{"formula": "BaCaCdAs2", "sg": "Cmc21", "xc": "r2SCAN meta-GGA", "volume of the unit cell (20 atoms) [Å³]": 569.5}
{"formula": "Sc2ZrZn", "sg": "P4/mmm", "xc": "rev-vdW-DF2", "volume of the unit cell (Z = 1) [Å³]": 83.42}